Calculated properties

r2SCAN+rVV10 gives CrMoSe2S2 [Pmc2_1] a unit cell volume (Z = 2) of 227.0 Å³.

BEEF-vdW gives LaNi3Zn2 [P6/mmm] a unit cell volume of 96.19 Å³ and a number of atoms in the cell of 6.